[DFT-r2SCAN] Ca3Lu4O9 (space group R3): average vibrational frequency of the calcium atoms = 214 1/cm, average vibrational frequency of the lutetium atoms = 143 1/cm, average vibrational frequency of the oxygen atoms = 386 1/cm
[r2SCAN+rVV10] Ba5Bi3F (space group I4/mcm): average vibrational frequency of the barium atoms = 73 1/cm, average vibrational frequency of the bismuth atoms = 62 1/cm, average vibrational frequency of the fluorine atoms = 212 1/cm
[DFT-r2SCAN] CeCr2Al20 (space group Fd-3m): average vibrational frequency of the cerium atoms = 118 1/cm, average vibrational frequency of the chromium atoms = 231 1/cm, average vibrational frequency of the aluminum atoms = 245 1/cm
[DFT-r2SCAN] SrAuF4 (space group I4/mcm): average vibrational frequency of the strontium atoms = 143 1/cm, average vibrational frequency of the gold atoms = 109 1/cm, average vibrational frequency of the fluorine atoms = 252 1/cm
[DFT-r2SCAN] α-Na2PtO3: average vibrational frequency of the sodium atoms = 234 1/cm, average vibrational frequency of the platinum atoms = 191 1/cm, average vibrational frequency of the oxygen atoms = 460 1/cm
[r2SCAN+U] K-jarosite (KFe3(SO4)2(OH)6): average vibrational frequency of the potassium atoms = 132 1/cm, average vibrational frequency of the iron atoms = 248 1/cm, average vibrational frequency of the hydrogen atoms = 1662 1/cm, average vibrational frequency of the sulfur atoms = 678 1/cm, average vibrational frequency of the oxygen atoms = 477 1/cm
[r2SCAN+rVV10] In2SnTe (space group I-42d): average vibrational frequency of the indium atoms = 105 1/cm, average vibrational frequency of the tin atoms = 122 1/cm, average vibrational frequency of the tellurium atoms = 98 1/cm
[r2SCAN+U] Ba3CoScO6 (space group R-3c): average vibrational frequency of the barium atoms = 114 1/cm, average vibrational frequency of the cobalt atoms = 307 1/cm, average vibrational frequency of the scandium atoms = 298 1/cm, average vibrational frequency of the oxygen atoms = 383 1/cm
[DFT-r2SCAN] Ca3MoN3 (space group Cmcm): average vibrational frequency of the calcium atoms = 207 1/cm, average vibrational frequency of the molybdenum atoms = 216 1/cm, average vibrational frequency of the nitrogen atoms = 413 1/cm
[r2SCAN+U] MnGa4O8 (space group C2/m): average vibrational frequency of the manganese atoms = 342 1/cm, average vibrational frequency of the gallium atoms = 246 1/cm, average vibrational frequency of the oxygen atoms = 491 1/cm
[r2SCAN+rVV10] half-Heusler CaAuBi: average vibrational frequency of the calcium atoms = 176 1/cm, average vibrational frequency of the gold atoms = 70 1/cm, average vibrational frequency of the bismuth atoms = 83 1/cm
[DFT-r2SCAN] Pd2Ga2Al (space group P-3m1): average vibrational frequency of the palladium atoms = 136 1/cm, average vibrational frequency of the gallium atoms = 145 1/cm, average vibrational frequency of the aluminum atoms = 249 1/cm
[DFT-r2SCAN] CsTlPb (space group Cm): average vibrational frequency of the cesium atoms = 44 1/cm, average vibrational frequency of the thallium atoms = 51 1/cm, average vibrational frequency of the lead atoms = 60 1/cm
[r2SCAN+rVV10] Ba2GaSnAs (space group P2_1/m): mean phonon frequency = 105 1/cm, Debye temp. (from avg. phonon frequency) = 201 K, largest gap in the phonon spectrum = 79 1/cm, zero-point energy correction = 19.5 meV atom⁻¹, cv at 298 K = 0.226 J g⁻¹ K⁻¹
[DFT-r2SCAN] Na3Ca3AlP4 (space group P6_3mc): average vibrational frequency of the sodium atoms = 160 1/cm, average vibrational frequency of the calcium atoms = 165 1/cm, average vibrational frequency of the aluminum atoms = 308 1/cm, average vibrational frequency of the phosphorus atoms = 225 1/cm
[DFT-r2SCAN] BaCaTi2O6 (space group Amm2): average vibrational frequency of the barium atoms = 120 1/cm, average vibrational frequency of the calcium atoms = 183 1/cm, average vibrational frequency of the titanium atoms = 335 1/cm, average vibrational frequency of the oxygen atoms = 401 1/cm